Computed values

CaAuBi (space group P63/mmc) was studied in DFT-PBEsol, where its cell volume V equals 158.3 Å³ and its number of atoms in the cell equals 6.

WTi3Si2Ge2 (space group Pmmm) was studied in MACE-MPA-0 (machine-learned potential), where its cell volume V equals 122.8 Å³, its number of formula units Z equals 1 and its volume per atom equals 15.35 Å³.

Within DFT (r2SCAN), Ca3Ga3As4 (space group C2/m) is found to have a cell volume V of 1026 Å³ and a number of formula units Z of 4.

Within DFT (r2SCAN), Ba2CaCu3O6 (space group P4/mmm) is found to have a cell volume V (12 atoms) of 177.2 Å³.

LuScAs2O8 (space group I-4m2) was studied in optB88-vdW, where its cell volume V (24 atoms) equals 296.8 Å³.

Mn3Co5Pd2 (space group P3m1) was studied in DFT (r2SCAN), where its cell volume V (Z = 1) equals 129.1 Å³.

TiTaAuC (space group R3m) was studied in TM, where its cell volume V (hexagonal axes, 12 atoms) equals 169.8 Å³.

Hf2Ag7Au (space group Amm2) was studied in hybrid DFT (HSE06), where its cell volume V equals 369.2 Å³ and its number of formula units Z equals 2.